Ta<sub>2</sub>Mo<sub>2</sub>O<sub>11</sub> [#166], vacant O site, Wyckoff site 18h, x = 0.16, y = 0.84, z = 0.08 by r2SCAN+rVV10 with HSE06 band edges (remark: further charges may be stable) => number of singly occupied orbitals in the +2 charge state 0.00, number of singly occupied orbitals in the +1 charge state 1
Cd<sub>2</sub>ZnSe<sub>3</sub> [#44], vacant Zn site by r2SCAN+rVV10 with HSE06 band edges => number of singly occupied orbitals in the +2 charge state 0.00, number of singly occupied orbitals in the -1 charge state 1, number of singly occupied orbitals in the -2 charge state 0.00
ordered PbZr<sub>0.5</sub>Ti<sub>0.5</sub>O<sub>3</sub> [#160], Fe interstitial by r2SCAN with HSE06 band edges (remark: further charges may be stable) => number of singly occupied orbitals in the +4 charge state 4, number of singly occupied orbitals in the +3 charge state 3
Ta<sub>2</sub>PdS<sub>6</sub> [#12], Mo-on-Ta substitution by r2SCAN+rVV10 with HSE06 band edges => number of singly occupied orbitals in the +1 charge state 0.00, number of singly occupied orbitals in the 0 charge state 1
Sr<sub>2</sub>VN<sub>3</sub> [#15], Mo-on-vanadium substitution by r2SCAN with HSE06 band edges (remark: further charges may be stable) => number of singly occupied orbitals in the +1 charge state 0.00, number of singly occupied orbitals in the 0 charge state 1
ordered LiTa<sub>0.125</sub>Nb<sub>0.875</sub>O<sub>3</sub> [#146], N-on-O substitution, Wyck. 9b, frac. coords. 0.15 0.67 0.72 by r2SCAN with HSE06 band edges => number of singly occupied orbitals in the +3 charge state 0.00, number of singly occupied orbitals in the +2 charge state 1, number of singly occupied orbitals in the +1 charge state 0.00, number of singly occupied orbitals in the -1 charge state 0.00
monoclinic HfO2 [P21/c], Si on Hf's site by r2SCAN with HSE06 band edges (remark: further charges may be stable) => number of singly occupied orbitals in the +4 charge state 0.00, number of singly occupied orbitals in the +2 charge state 0.00, number of singly occupied orbitals in the +1 charge state 1, number of singly occupied orbitals in the 0 charge state 0.00, number of singly occupied orbitals in the -1 charge state 1
Ca<sub>3</sub>AlP<sub>3</sub> [#62], vacant Ca site, Wyckoff position 4c at (0.35, 0.25, 0.0) by r2SCAN with HSE06 band edges => number of singly occupied orbitals in the -1 charge state 1, number of singly occupied orbitals in the -2 charge state 0.00
Mg2Cd3Se5 [I-4m2], interstitial Cd by r2SCAN+rVV10 with HSE06 band edges (remark: further charges may be stable) => number of singly occupied orbitals in the +2 charge state 0.00, number of singly occupied orbitals in the +1 charge state 1, number of singly occupied orbitals in the 0 charge state 0.00
ZnMo<sub>2</sub>O<sub>7</sub> [#4], F-on-O substitution, site 2a: 0.25 0.79 0.41 by r2SCAN with HSE06 band edges => number of singly occupied orbitals in the +1 charge state 0.00, number of singly occupied orbitals in the 0 charge state 1
Sr<sub>3</sub>AlAs<sub>3</sub> [#64], Li-on-Sr substitution, crystallographic site 8f, atomic coordinates (0, 0.17, 0.15) by r2SCAN+rVV10 with HSE06 band edges (remark: further charges may be stable) => number of singly occupied orbitals in the 0 charge state 1, number of singly occupied orbitals in the -1 charge state 0.00
BaAgAs [#194], Ba self-interstitial by r2SCAN+rVV10 with HSE06 band edges => number of singly occupied orbitals in the +2 charge state 0.00, number of singly occupied orbitals in the +1 charge state 1